{"compound": "SmPdSb (samarium palladium antimonide)", "space_group": "P6_3/mmc", "method": "r2SCAN meta-GGA", "mean Bader basin volume (Sm) [Å³]": 19.3, "mean Bader basin volume (Pd) [Å³]": 23.0, "mean Bader basin volume (Sb) [Å³]": 28.8}